Computed values

At the r2SCAN level, Ca₄MgPtSi₂ in I4/mcm shows an excess of occupied over unoccupied states in the immediate vicinity of E_F of -54 % and a DOS on the side of E_F with fewer states of 0.08 per eV per atom.